DFT results

MgZn3S4 (space group P3m1) by DFT-PBEsol => volume of the conventional unit cell 160.1 Å³, number of formula units Z 1
Hg2Zn3S4Se (space group Imm2) by PET-OMAD-S (machine-learned potential) => volume of the conventional unit cell 441.5 Å³, number of atoms in the cell 20
HfCd (space group Cmcm) by DFT-PBEsol => volume of the conventional unit cell (Z = 4) 166.8 Å³, volume per atom 20.85 Å³
HfTi2IrAu2Al3 (space group Amm2) by SevenNet-0 (machine-learned potential) => volume of the conventional unit cell (18 atoms) 314.1 Å³, volume per atom 17.45 Å³
FePt2Mn (space group C2/m) by MACE-MPA-0 (machine-learned potential) => volume of the conventional unit cell 115.3 Å³, number of atoms in the cell 8, volume per atom 14.41 Å³
ZrTiTe4Br4 (space group C2) by BEEF-vdW => volume of the conventional unit cell 660.2 Å³, number of formula units Z 2, volume per atom 33.01 Å³
OsBeSi (space group Fdd2) by DFT (r2SCAN) => volume of the conventional unit cell 272.2 Å³, number of formula units Z 8, volume per atom 11.34 Å³
Hf3P4 (space group I-43d) by DFT (r2SCAN) => volume of the conventional unit cell (Z = 4) 479.6 Å³
RuRh3 (space group Pm-3m) by DFT-PBEsol => volume of the conventional unit cell 53.90 Å³, number of formula units Z 1
Li2BiIO6 (space group R-3) by DFT (r2SCAN) => volume of the conventional unit cell (hexagonal axes, 30 atoms) 363.9 Å³
NiPd2O3 (space group Cm) by r2SCAN+U => volume of the conventional unit cell (156 atoms) 1777 Å³
Mg2SO (space group P4/mmm) by PET-MAD-S 1.6+D3(BJ) (machine-learned potential) => volume of the conventional unit cell 54.51 Å³, number of atoms in the cell 4
LiBaLuS3 (space group Cmcm) by DFT (r2SCAN) => volume of the conventional unit cell (24 atoms) 549.4 Å³
InGa3As4 (space group Pm) by SevenNet-0 (machine-learned potential) => volume of the conventional unit cell 201.6 Å³, number of atoms in the cell 8
Sr6Se2Te3S (space group Cm) by hybrid DFT (HSE06) => volume of the conventional unit cell 803.5 Å³, number of formula units Z 2
PbSn2S2Se (space group Cmc21) by PET-MAD-S 1.6 (machine-learned potential) => volume of the conventional unit cell 668.2 Å³, number of formula units Z 4, volume per atom 27.84 Å³
Ho2O2(CN2) (space group P-3m1) by DFT (r2SCAN) => volume of the conventional unit cell (7 atoms) 95.34 Å³
InAu (space group Pm-3m) by DFT (r2SCAN) => volume of the conventional unit cell 41.43 Å³, number of atoms in the cell 2
BaCa2Al (space group P4/mmm) by vdW-DF-cx => volume of the conventional unit cell (Z = 1) 144.7 Å³
Fe3Rh5 (space group P4/mmm) by DFT (r2SCAN) => volume of the conventional unit cell 106.6 Å³, number of formula units Z 1
SnSi5C6 (space group P3m1) by PET-OMat-S (machine-learned potential) => volume of the conventional unit cell 136.9 Å³, number of formula units Z 1
TlYTe2 (space group R3m) by hybrid DFT (HSE06) => volume of the conventional unit cell (hexagonal axes, 12 atoms) 422.6 Å³, volume per atom 35.22 Å³
Ca3Sn2PbSe6 (space group C2/m) by DFT (r2SCAN) => volume of the conventional unit cell 652.8 Å³, number of formula units Z 2
Zr3NbFe4P4 (space group Pm) by mBEEF => volume of the conventional unit cell 159.4 Å³, number of formula units Z 1